* barium iron scandium oxide (Ba₃Fe₂ScO₈) (P2/c, no. 13): r2SCAN+U calculated full band gap of the gapped spin channel 3.27 eV
* YPdZn4 (F-43m): DFT-r2SCAN lightness (L*) 86, CIELAB a* -7, b* 18, chroma C* 20
* La2O2Te (I4/mmm): r2SCAN shifted to the HSE06 gap static index of refraction (electronic only) 2.44, electronic part of the relative permittivity (εel) 5.96, refractive index at a wavelength of 589 nm 2.60, Δn(λ → ∞) 0.139, birefringence (λ = 589 nm) 0.206, Abbe coefficient 10
* dysprosium iron silicide (Dy₃Fe₂Si₃) (Cmcm, no. 63), (001) surface, Dy termination above Fe: DFT-r2SCAN work function Φ 2.85 eV